{"compound": "K3AmSi2O7", "space_group": "Cmcm", "method": "r2SCAN", "remark": "One compound that might be among its lowest competing phases, KAm9Si6O26 (structure by analogy, space group P3, with 42 atoms in its primitive cell), went uncalculated, so the energy above the hull may be too low", "energy above hull [meV/atom]": 6}
{"compound": "AlCa2Pd", "space_group": "R3m", "method": "r²SCAN+rVV10", "energy above hull [meV/atom]": 90, "cohesive energy [eV/atom]": 3.63, "density [g/cm³]": 3.03}
{"compound": "BaCd2O9Si3", "space_group": "P-1", "method": "r2SCAN", "energy above hull [meV/atom]": 0.0, "cohesive energy [eV/atom]": 5.58, "density [g/cm³]": 5.01}
{"compound": "Ba2P3Pa", "space_group": "C2/m", "method": "r²SCAN+rVV10", "energy above hull [meV/atom]": 0.0, "cohesive energy [eV/atom]": 5.03, "density [g/cm³]": 5.58, "formation energy with spin-orbit coupling [eV/atom]": -1.381}
{"compound": "M-type lutetium orthotantalate", "method": "r2SCAN", "energy above hull [meV/atom]": 0.0, "cohesive energy [eV/atom]": 7.46, "density [g/cm³]": 9.82, "formation energy with spin-orbit coupling [eV/atom]": -3.516, "measured": "LuTaO4 (phase not stated): density = 9.75 g/cm³"}
{"compound": "C14H10O5", "space_group": "C2/c", "method": "r²SCAN+rVV10", "energy above hull [meV/atom]": 220, "cohesive energy [eV/atom]": 5.35, "density [g/cm³]": 1.54}
{"compound": "Br8In6Mg", "space_group": "R-3", "method": "r²SCAN+rVV10", "energy above hull [meV/atom]": 45, "cohesive energy [eV/atom]": 2.86, "density [g/cm³]": 4.56}
{"compound": "AsBeGeP", "space_group": "Cc", "method": "r2SCAN", "energy above hull [meV/atom]": 3, "cohesive energy [eV/atom]": 3.77, "density [g/cm³]": 4.19}
{"compound": "AgMnO6Pu", "space_group": "P-31c", "method": "r²SCAN+U", "energy above hull [meV/atom]": 166, "density [g/cm³]": 7.23}
{"compound": "AuIn2LiSe4", "space_group": "I-42m", "method": "r²SCAN+rVV10", "energy above hull [meV/atom]": 63, "cohesive energy [eV/atom]": 3.37, "density [g/cm³]": 5.92, "formation energy with spin-orbit coupling [eV/atom]": -0.669}
{"compound": "C4H2N5NaO", "space_group": "P2_1/c", "method": "r²SCAN+rVV10", "energy above hull [meV/atom]": 321, "cohesive energy [eV/atom]": 5.01, "density [g/cm³]": 1.53}
{"compound": "Na4Zr2TiO4(CO3)4", "space_group": "C2/c", "method": "r2SCAN", "energy above hull [meV/atom]": 0.0, "cohesive energy [eV/atom]": 5.95, "density [g/cm³]": 3.46, "measured": "density = 3.36 g/cm³ (sabinaite)"}
{"compound": "SrPuIrO6", "space_group": "P-31c", "method": "r2SCAN", "energy above hull [meV/atom]": 99, "cohesive energy [eV/atom]": 5.48, "density [g/cm³]": 7.55, "formation energy with spin-orbit coupling [eV/atom]": -2.278}
{"compound": "C13H22O4", "space_group": "P-1", "method": "r²SCAN+rVV10", "energy above hull [meV/atom]": 135, "cohesive energy [eV/atom]": 4.49, "density [g/cm³]": 1.30}
{"compound": "O4Rb5Sm", "space_group": "Pmmn", "method": "r²SCAN+rVV10", "remark": "4f levels left out", "energy above hull [meV/atom]": 28, "density [g/cm³]": 4.24}
{"compound": "CaMn8O16", "space_group": "Pc", "method": "r²SCAN+U", "energy above hull [meV/atom]": 11, "density [g/cm³]": 4.51}